Computed values

With r2SCAN, we obtain for Sc₅Ga₂Sn₂ (space group #64) an interband ε2 (3 eV) of 11 and an interband ε2 (5 eV) of 9.7. Calculations on AgInGa (space group #47) with r2SCAN yield an interband ε2 (3 eV) of 9.7 and an interband ε2 (5 eV) of 3.0.